Calculated properties

Compound, Symmetry, Case, Theory, Remark, γ_surf [J/m2]
NiRuCaSi2, I-4m2, "(1 0 0) surface, 4.0 Å slab", GGA-PBEsol, -, 1.85
CdSb2, I4122, (1 1 0) surface, r²SCAN, may be polar, 0.58
TaTi2O2N, P-6m2, (10-10) surface, r²SCAN, -, 1.79
CoMg2Y, P-1, "(0 0 1) surface, Mg-terminated, with Mg and Y beneath", r²SCAN, -, 0.72
spinel cadmium aluminate, Fd-3m, (1 0 0) surface, r²SCAN, -, 1.45
In7Te, Fm-3m, (331) surface, r²SCAN+rVV10, -, 0.39
AuAsTe, P21/c, "(1 1 0) surface, 8.4 Å slab", TM, -, 0.53
Ba5Si8O21, C2/c, "(1 0 0) surface, O-terminated, with Ba beneath", r²SCAN, -, 0.79